crystal & symmetry & system & theory & remark & formation enthalpy [eV per atom] & lab value \\
\hline
Ruddlesden–Popper Sr3Ti2O7 & I4/mmm & - & r2SCANh & - & -3.42 & - \\
LaFeN2 & P3121 & - & r²SCAN & - & -1.01 & - \\
SrMgPdSnGe & C2221 & - & r²SCAN & - & -0.62 & - \\
Tl3NpF7 & Cm & - & r²SCAN & - & -2.88 & - \\
HfRuRhIn & P-43m & - & GGA-PBEsol & - & -0.67 & - \\
Ta3NbW2Ag2 & Pmm2 & - & MACE-MPA-0 (machine-learned potential) & doubtful: it relaxed to a cell whose proportions differ from the given one's by over 8% & 0.18 & - \\
RhInSn & I4/mmm & - & r²SCAN & - & -0.42 & - \\
BeMg3Se4 & I-42m & - & GGA-PBEsol & - & -1.08 & - \\
C22H8I2O2 & P21/c & - & r2SCAN+rVV10 & - & -0.02 & - \\
Mo20O49 & P1 & - & r2SCAN+U & - & -1.96 & - \\
ScTiV2 & Fm-3m & - & GGA-PBEsol & - & 0.23 & - \\
Sr3InSn3 & C2/m & - & r²SCAN & - & -0.69 & - \\
AgCuGa2 & Pmm2 & - & GGA-PBEsol & - & 0.01 & - \\
Mg2Hf2Ti & I4/mmm & - & r²SCAN & - & 0.02 & - \\
K2SrOsO6 & Fm-3m & - & HSE06 & - & -1.54 & - \\
BiVSiO6 & Pc & - & r2SCAN+rVV10 & - & -2.35 & - \\
Zn2SnAs2Se & I-4m2 & - & r²SCAN & - & -0.45 & - \\
lanthanum tungsten nitride (LaWN3) & R3c & - & r²SCAN & - & -1.22 & - \\
strontium amide (Sr(NH2)2) & P21/c & - & r²SCAN & - & -0.65 & Sr(NH2)2 (I41/amd): formation enthalpy -83.2 kcal/mol, or -0.515 eV/atom (298 K) \\
PdPbF6 & R-3 & - & GGA-PBEsol & - & -1.73 & - \\
TiCoSi & P-62m & - & r²SCAN & - & -0.65 & - \\
Bi2Pt2AuTe4 & C2/m & - & r2SCAN+D4 & - & -0.28 & - \\
Ta4MoCr & P4/mmm & - & r²SCAN & - & -0.04 & - \\
Co3AgCu4In4 & P3m1 & - & PET-OMat-S (machine-learned potential) & - & 0.19 & - \\
TiNbFe2 & P4/mmm & - & r²SCAN & - & -0.07 & - \\
TiRhAl2 & P4mm & - & AM05 & - & -0.60 & - \\
Ba3CaTe4 & Cmmm & - & PET-MAD-S 1.6 (machine-learned potential) & - & -2.08 & - \\
YRh6Ge4 & P-6m2 & - & r²SCAN & - & -0.78 & - \\
BaSrV2O6 & P4/mmm & - & r²SCAN & - & -3.00 & - \\
LiNpF6 & C2/m & - & r2SCAN+U & - & -3.45 & - \\
Tl2PoCl6 & P21/c & - & r2SCAN+rVV10 & - & -1.12 & - \\
Ca2CdZnSe2S2 & Pm & 2/2 SL & GGA-PBEsol & - & -1.17 & - \\